tetragonal Sr2Au4GaSn3 intermetallic (#115) was studied in DFT (r2SCAN), where its CIELAB lightness L* equals 80, its CIE a* equals 1, its yellowness (b*) equals 8 and its CIELAB chroma C* equals 8.

Within DFT (r2SCAN), rhombohedral HfTi4Ta3N8 (hafnium titanium tantalum nitride) (#166) is found to have a CIELAB lightness L* of 94, a CIE a* of -2, a yellowness (b*) of 12 and a CIELAB chroma C* of 12.

orthorhombic RhIrPd intermetallic (#59) was studied in DFT (r2SCAN), where its CIELAB lightness L* equals 92, its CIE a* equals -1, its yellowness (b*) equals 3 and its CIELAB chroma C* equals 3.

monoclinic BaAgN (barium silver nitride) (#12) was studied in r²SCAN+rVV10, where its CIELAB lightness L* equals 73, its CIE a* equals -4, its yellowness (b*) equals 2 and its CIELAB chroma C* equals 5.

tetragonal HfCuSi2 (hafnium copper silicide) (#129) was studied in DFT (r2SCAN), where its CIELAB lightness L* equals 77, its CIE a* equals 1, its yellowness (b*) equals 2 and its CIELAB chroma C* equals 2.

Within DFT (r2SCAN), tetragonal MgMnGe (magnesium manganese germanide) (#129) is found to have a CIELAB lightness L* of 76, a CIE a* of -4, a yellowness (b*) of 2 and a CIELAB chroma C* of 5.

Within DFT (r2SCAN), trigonal ZrAgB (zirconium silver boride) (#164) is found to have a CIELAB lightness L* of 77, a CIE a* of 8, a yellowness (b*) of 6 and a CIELAB chroma C* of 10.

Within r²SCAN+rVV10, monoclinic BaBiAs (barium bismuth arsenide) (#11) is found to have a CIELAB lightness L* of 77, a CIE a* of 0.00, a yellowness (b*) of 15 and a CIELAB chroma C* of 15.

Within DFT (r2SCAN), monoclinic NiPdB (nickel palladium boride) (#11) is found to have a CIELAB lightness L* of 78, a CIE a* of 2, a yellowness (b*) of -2 and a CIELAB chroma C* of 3.